Computed values

Task: estimate the r2SCAN+rVV10 with HSE06 band edges result for I-42d AgAlSe2(101) on a Fm-3m GeTe(100) substrate.
Answer: valence offset (film less substrate) -1.08 eV and conduction offset (film less substrate) 0.95 eV

Task: estimate the r2SCAN+rVV10 result for francium sodium bromide (Fr3NaBr4) (Cmmm).
Answer: field gradient Vzz (Na) -0.49 ×10²¹ V/m², field gradient's asymmetry (Na) 0.64, quadrupole coupling size (Na) 1.24 MHz and highest NQR line (Na) 0.663 MHz

Q: What does r²SCAN give for Ti5Si2As2 (Cmce)?
A: The colour CIELAB (L*) is 72, the colour CIELAB (a*) is 3, the colour CIELAB (b*) is 0.00 and the colour CIELAB (C*) is 3.

Q: What does r2SCAN+rVV10 give for rubidium bismuth arsenide (Rb3Bi2As) (C2/c)?
A: The formation energy is -0.46 eV per atom.

Q: What does r²SCAN give for La5Mg4Ag (P4/mmm)?
A: The shear modulus is 20.0 GPa, the Young's modulus is 50.9 GPa, the Poisson ratio is 0.27, the density is 4.87 g/cm³, the hydrostatic bulk modulus is 37.4 GPa and the universal anisotropy index is 2.0.

Task: estimate the BEEF-vdW result for cesium potassium phosphide (CsK2P) (Fm-3m).
Answer: bulk modulus 14 GPa

Q: What does r²SCAN give for calcium palladium gold germanide (CaPdAuGe2) (I-4m2)?
A: The bulk modulus is 92 GPa.

Task: estimate the r2SCAN+SOC result for the Ni-Pt compound NiPt3 (Pmmm).
Answer: spin magnetisation 0.43 T

Task: estimate the r2SCAN with HSE06 band edges result for antisite Ti on the Zn sublattice in ZnTi(BO3)2 (P21/c) (remark: further charges may be stable).
Answer: emission width at 300 K (hole capture at charge +1) 0.68 eV

Task: estimate the r2SCAN+U result for AgNiF3 (Cmcm).
Answer: largest spin moment within a sphere 1.74 μB, mean spin splitting in the top 1 eV of filled states 0.011 eV, mean spin splitting in the bottom 1 eV of empty states 0.012 eV and best other order less best altermagnet -0.1 meV per magnetic atom

Task: estimate the HSE result for C21H30AgF6Sb (R3).
Answer: theoretical band gap 4.63 eV

Q: What does r2SCAN+U give for cobalt gallium rhodium oxide (CoGaRhO4) (P4122)?
A: The largest spin moment within a sphere is 2.51 μB, the mean spin splitting in the top 1 eV of filled states is 0.019 eV, the mean spin splitting in the bottom 1 eV of empty states is 0.028 eV and the best other order less best altermagnet is 0.0 meV per magnetic atom.